formula, space group, method, remark, result
Y3ScCu4, Im-3m, LDA, -, volume of the conventional unit cell (Z = 2) 290.9 Å³
As₃Sc₅, "Pnma, no. 62", r2SCAN, -, unit cell volume 633.9 Å³; number of atoms in the cell 32
Br₂I₄IrLiRb₂, "C2/m, no. 12", vdW-DF2, -, unit-cell volume (20 atoms) 750.4 Å³
AgCl₆IrMg, "P3̄1c, no. 163", r2SCAN, -, cell volume V 401.4 Å³; number of formula units Z 2; volume per atom 22.30 Å³
NaRhS2, P-3m1, PBEsol, -, unit cell volume 70.32 Å³; number of atoms in the cell 4
NaCl-type magnesium selenide, -, r²SCAN+rVV10, -, unit cell volume (8 atoms) 162.3 Å³
Nb₆Ru₅Ta, "Cmmm, no. 65", r2SCAN, -, volume of the conventional unit cell 385.7 Å³; number of atoms in the cell 24
AsCu₄KS₄, "P2₁, no. 4", RPBE, it relaxed far from the starting structure, unit cell volume (Z = 2) 445.6 Å³
GaIn₅P₄Sb₂, "C222, no. 21", HSE06, -, conventional cell volume (24 atoms) 660.8 Å³; volume per atom 27.53 Å³
Cd₈Se₇Te, "C2/m, no. 12", PET-OMAD-S (machine-learned potential), -, unit-cell volume (32 atoms) 734.6 Å³
CaNiAlSi2, I-4m2, PBEsol, -, unit cell volume 161.2 Å³; number of formula units Z 2
Sc5Hf5Si6, Amm2, r2SCAN, -, unit-cell volume (Z = 2) 595.8 Å³
AlHO₃Sr₂, "I4mm, no. 107", r2SCAN, -, cell volume V (Z = 2) 181.0 Å³
GaLiPo₂, "Pna2₁, no. 33", r²SCAN+rVV10, -, cell volume V (16 atoms) 520.0 Å³
MnNaO₅P, "P1̄, no. 2", r2SCAN, -, unit cell volume (Z = 2) 165.2 Å³
La₄O₂₄RuW₅, "P1, no. 1", HSE06, -, unit cell volume (Z = 1) 516.5 Å³
TaGe₂ (tantalum digermanide), "I4/mmm, no. 139", SCAN, -, cell volume V 94.74 Å³; number of formula units Z 2
GaTa₂, "P4₂/mnm, no. 136", r2SCAN, -, unit cell volume 501.6 Å³; number of atoms in the cell 30
Sr2CoOsO6, I4/m, r2SCAN, -, unit cell volume (20 atoms) 242.0 Å³; volume per atom 12.10 Å³
AlMoN₂, "P3m1, no. 156", PBEsol, -, cell volume 44.39 Å³; number of formula units Z 1
CSe₂ (carbon diselenide), "Cmce, no. 64", rev-vdW-DF2, -, cell volume (12 atoms) 337.8 Å³
TaGe2Sb, R3m, PET-OMat-S (machine-learned potential), doubtful: it relaxed to a cell whose proportions differ from the given one's by over 8%, "volume of the conventional unit cell (hexagonal axes, Z = 3) 254.5 Å³"
B₆Co₂Pr₅, "R3̄m, no. 166", r2SCAN, -, unit cell volume (hexagonal axes) 651.3 Å³; number of formula units Z 3
Cd2Bi2S4IBr, Cm, PET-OMAD-S (machine-learned potential), -, unit-cell volume (20 atoms) 503.5 Å³